Simulation summary

crystal; space group; case; method; remark; result; experimental value
delafossite CuAlO₂; R-3m; at 300 K; r²SCAN; -; "lattice contribution to the thermal conductivity parallel to a 56 W/(m·K); lattice thermal conductivity along the b axis 56 W/(m·K); κ_L along c 75 W/(m·K)"; thermal conductivity 3.5 W/(m K) (delafossite, 298 K, bulk material), thermal conductivity 3.5 W/(m K) (delafossite, 298 K)
Mg₂ScCr₃S₈; R-3m; at 300 K; r²SCAN; -; "lattice thermal conductivity κ_L 15 W/(m·K); lattice contribution to thermal conductivity in the isotopically pure limit 15 W/(m·K); lattice thermal conductivity at a crystallite size of 100 nm 6.9 W/(m·K); lattice thermal diffusivity α_L 8.1 mm²/s; volumetric specific heat at constant volume 1.87 MJ/(m³ K); heat-capacity-weighted anharmonic phonon linewidth as a percentage of frequency 0.66"; -
Zn₃GaCr₈S₁₆; R3m; at 600 K; r²SCAN; "metallic, and in good metals electrons carry most of the heat; the lattice part leaves out scattering by electrons, so may be too high"; "lattice thermal conductivity κ_L 8.2 W/(m·K); lattice contribution to thermal conductivity in the isotopically pure limit 8.2 W/(m·K); lattice thermal conductivity at a crystallite size of 100 nm 4.7 W/(m·K); lattice thermal diffusivity α_L 3.6 mm²/s; volumetric specific heat at constant volume 2.24 MJ/(m³ K); heat-capacity-weighted anharmonic phonon linewidth as a percentage of frequency 1.5"; -
In₂Ga₄O₉; P-3c1; at 300 K; r²SCAN; -; "lattice thermal conductivity κ_L 7.2 W/(m·K); lattice contribution to thermal conductivity in the isotopically pure limit 7.2 W/(m·K); lattice thermal conductivity at a crystallite size of 100 nm 4.7 W/(m·K); lattice thermal diffusivity α_L 2.4 mm²/s; volumetric specific heat at constant volume 2.98 MJ/(m³ K); heat-capacity-weighted anharmonic phonon linewidth as a percentage of frequency 2.3"; -